Simulation summary

We ran r²SCAN on the neutral nitrogen vacancy in Zr4Ni2N in Fd-3m (under nitrogen-rich conditions) and found that its E_f is 4.63 eV.
When neutral hydrogen in an interstitial position in InGaMgO4 in R3m (28-site supercell, all Δμ = 0 relative to the elemental phases) is calculated with r²SCAN, the E_f is 1.87 eV.
We ran GGA-PBEsol on the neutral zirconium vacancy in HfZr4C4 in I4/m (36-site supercell, all Δμ = 0 relative to the elemental phases) and found that its E_f is 7.31 eV.
We ran r²SCAN on the neutral barium vacancy in BaNb2O6 in Pbam (under barium-rich conditions) and found that its E_f is 10.48 eV.